Simulation summary

[DFT (r2SCAN)] orthorhombic AlWTi₂ (Cmcm): net magnetic moment = 0.00 μB per formula unit
[DFT-PBE] orthorhombic NiVGe (Pnma): net magnetic moment = 0.00 μB per formula unit
[DFT (r2SCAN)] cubic SnCo₂₄Fe₇ (Pm-3m): net magnetic moment = 61.73 μB per formula unit
[DFT (r2SCAN)] AsP (Fm-3m): net magnetic moment = 0.00 μB per formula unit
[DFT (r2SCAN)] tetragonal Mn₂FrAs₂ (I4/mmm): net magnetic moment = 0.00 μB per formula unit
[DFT-PBE] HfOsGe (Pnma): net magnetic moment = 0.00 μB per formula unit
[r2SCAN+rVV10] orthorhombic GaSc (Cmcm) (remark: the magnetic order is undecided): net magnetic moment = 0.19 μB per formula unit
[PBE+U] NaCoAsO4 (R-3): net magnetic moment = 3.00 μB per formula unit
[DFT-PBEsol] orthorhombic Ga₂AlPd₃Gd₃ (Amm2) (remark: another spin order may be lower): net magnetic moment = 21.46 μB per formula unit
[DFT (r2SCAN)] orthorhombic GdCN₂F (Cmcm): net magnetic moment = 0.00 μB per formula unit
[r2SCAN+rVV10] orthorhombic HgSO₄ (Pmn2₁): net magnetic moment = 0.00 μB per formula unit
[r2SCAN+rVV10] rhombohedral CuSc₃N (R-3c): net magnetic moment = 0.00 μB per formula unit
[hybrid DFT (HSE06)] AgAlSiTe4 (I-4): net magnetic moment = 0.00 μB per formula unit
[DFT (r2SCAN)] Ni4O5 (Cmcm): net magnetic moment = 0.06 μB per formula unit
[DFT (r2SCAN)] tetragonal MnMgTe₂ (P4/nmm): net magnetic moment = 0.00 μB per formula unit
[DFT (r2SCAN)] hexagonal AgNaF₂ (P6₃/mmc): net magnetic moment = 0.00 μB per formula unit
[HSE12s] Pu4SbP3 (Pm-3m) (remark: another spin order may be lower): net magnetic moment = 19.87 μB per formula unit
[r2SCAN+rVV10] Ba7(O2)8 (I4/mmm) (remark: the magnetic order is undecided): net magnetic moment = 2.00 μB per formula unit
[DFT (r2SCAN)] B3 BeS: net magnetic moment = 0.00 μB per formula unit
[DFT (r2SCAN)] monoclinic VSr₂O₃N (P2₁/c): net magnetic moment = 0.00 μB per formula unit
[DFT (r2SCAN)] Co5Al4Si (P4/mmm): net magnetic moment = 1.68 μB per formula unit
[DFT (r2SCAN)] tetragonal In₃AuMg₆ (P4/mmm): net magnetic moment = 0.00 μB per formula unit
[DFT (r2SCAN)] Mg3Rh4Al (I41/amd): net magnetic moment = 0.00 μB per formula unit
[DFT (r2SCAN)] monoclinic Mn₅Ti₃P₄ (Pm): net magnetic moment = 3.21 μB per formula unit
[r2SCAN+U] monoclinic Cr₃Nd₂O₁₂ (C2/c) (remark: 4f moments left out): net magnetic moment = 0.00 μB per formula unit
[DFT (r2SCAN)] K3CuCrO4 (Cmcm) (remark: another spin order may be lower): net magnetic moment = 4.00 μB per formula unit
[r2SCAN+D4] Al2Ge2Te5 (P-3m1): net magnetic moment = 0.00 μB per formula unit
[DFT-PBEsol] orthorhombic SnAlNi₂Co₂ (Pmc2₁) (remark: another spin order may be lower): net magnetic moment = 1.95 μB per formula unit
[r2SCAN+rVV10] α-CdSO₄: net magnetic moment = 0.00 μB per formula unit
[DFT (r2SCAN)] Cu5C2S (P1): net magnetic moment = 0.00 μB per formula unit
[DFT (LDA)] rutile-type MnF₂ (remark: in its own antiferromagnetic order): net magnetic moment = 0.00 μB per formula unit
[DFT (r2SCAN)] tetragonal NiKF₂ (P4/mmm): net magnetic moment = 0.00 μB per formula unit